DFT results

At the HSE06 level, Cs2RbIrCl6 in Fm-3m, cubic shows a volume of the conventional unit cell (40 atoms) of 1301 Å³.
At the r²SCAN level, fcc YH2 shows a cell volume of 140.7 Å³ and a number of atoms in the cell of 12.
At the LDA level, Zn6SSe5 in Cm shows a unit-cell volume of 510.8 Å³ and a number of atoms in the cell of 24.
At the r²SCAN level, Cu4SeS in C222_1, orthorhombic shows a volume of the conventional unit cell of 371.3 Å³ and a number of formula units Z of 4.
According to r²SCAN+U, Na2CoF6 in P-31m, trigonal has a conventional cell volume of 108.5 Å³ and a number of formula units Z of 1.
According to r²SCAN, VCuAl in P4/nmm has a unit cell volume (Z = 2) of 79.39 Å³.
At the r²SCAN level, Pd12PtAg3 in P4/mmm shows a volume of the unit cell (16 atoms) of 245.6 Å³.
According to B3LYP, KCu4AsS4 in P21 (remark: it relaxed far from the starting structure) has a unit cell volume of 446.8 Å³ and a number of atoms in the cell of 20.
At the r²SCAN+D4 level, GaH2(BH4) in P2_1, monoclinic shows a unit cell volume of 157.8 Å³ and a number of formula units Z of 2.
According to PBEsol, Rb2KPdCl5F in Cm, monoclinic has a volume of the unit cell (20 atoms) of 532.7 Å³.
According to PBE, ordered Ta0.4Nb0.6N in Cm, monoclinic has a unit cell volume (20 atoms) of 218.8 Å³.
According to CHGNet 0.3.0+D3(BJ) (machine-learned potential), CF4 phase II has a cell volume V of 261.6 Å³ and a number of formula units Z of 4.